First-principles data

Within r²SCAN, cubic BaTiO₃ (Pm3̄m) is found to have a cell volume V of 63.71 Å³ and a number of atoms in the cell of 5.

Within r²SCAN, NaTcO₃ (Pm3̄m) is found to have a cell volume V (Z = 1) of 55.85 Å³ and a volume per atom of 11.17 Å³.

Within MACE-MPA-0 (machine-learned potential), MoAl₂ (I4/mmm) is found to have a cell volume V (6 atoms) of 90.69 Å³ and a volume per atom of 15.11 Å³.

BaSrTl₆ (P4/mmm) was studied in GGA-PBE, where its cell volume V (8 atoms) equals 262.2 Å³.

Within MACE-MPA-0 (machine-learned potential), In₂Sc₃GaN₆ (Cm) is found to have a cell volume V of 348.0 Å³ and a number of atoms in the cell of 24.

Ni2TeO6 (P-31m) was studied in r²SCAN, where its cell volume V equals 87.03 Å³ and its number of formula units Z equals 1.

Within r2SCAN+D3(BJ), SnSSe (Cm) is found to have a cell volume V of 445.1 Å³, a number of atoms in the cell of 18 and a volume per atom of 24.73 Å³.

Within r2SCAN-L, TaRuCo (P6₃/mmc) is found to have a cell volume V (Z = 2) of 82.91 Å³.

Within r²SCAN, Ce₂Zn₃Ge₆ (Cmcm) is found to have a cell volume V of 876.5 Å³ and a number of formula units Z of 4.

Within r²SCAN, Pd₂AgH₂ (I4/mmm) is found to have a cell volume V of 107.7 Å³ and a number of atoms in the cell of 10.

GeNbCSn (Pmm2) was studied in PET-OMat-S (machine-learned potential) (remark: doubtful: it relaxed to a cell whose proportions differ from the given one's by over 8%), where its cell volume V (Z = 1) equals 81.01 Å³.

Within GGA-PBEsol, SrYCo4C4 (F222) is found to have a cell volume V (Z = 4) of 451.6 Å³.

DyAsS (Pnma) was studied in GGA-PBE, where its cell volume V equals 250.6 Å³, its number of atoms in the cell equals 12 and its volume per atom equals 20.88 Å³.

Within HSE, Ga₂Y₂BN₅ (Imm2) is found to have a cell volume V of 249.1 Å³, a number of atoms in the cell of 20 and a volume per atom of 12.45 Å³.

Within HSE, K₂CaTa₂O₇ (I4/mmm) is found to have a cell volume V of 340.5 Å³ and a number of formula units Z of 2.

Within r2SCAN+rVV10, Al(OH)₃ (P1) is found to have a cell volume V of 102.9 Å³ and a number of atoms in the cell of 14.